DFT results

When Sb interstitial migration in zinc-blende ZnSe (space group F-43m) (q=+3) is calculated with HSE, the ΔEm for 3D migration is 0.32 eV. We ran r²SCAN on the vacancy–Cd complex (V_In–Cd_In) in zinc-blende indium phosphide (space group F-43m) (remark: Cd_In–v_In can rearrange into a lower defect) and found that its metastable (1-/2-) charge transition level above the VBM is 0.65 eV and its metastable (2-/3-) charge transition level above the VBM is 0.76 eV. We ran MACE-MPA-0 (machine-learned potential) on Hf3Fe4Sn (space group R-3m) and found that its formation energy is -0.25 eV per atom. We ran rVV10 on AlNF (space group C2/m) (remark: doubtful) and found that its average volume per atom is 21.7 Å³ per atom. When luberoite (Pt5Se4) is calculated with r²SCAN, the theoretical band-gap energy (incl. SOC) is 0.00 eV. When W2RuCo3 (space group R-3m) is calculated with PET-OMat-S (machine-learned potential), the lowest q = 0 optical phonon frequency ν_opt (minus sign if imaginary) is -99.66 cm-1. When Fe3(BO3)F3 (space group P63/m) (at 300 K) is calculated with r²SCAN+U, the cubic force at classical thermal amplitudes (% of harmonic) is 17, the 4ph percentage of the scattering rate of heat-carrying modes is 7 and the percentage contribution of tunneling to thermal conductivity is 9. When BaSrAuN (space group Cmcm) is calculated with r²SCAN, the net spin moment is 0.00 μB/atom.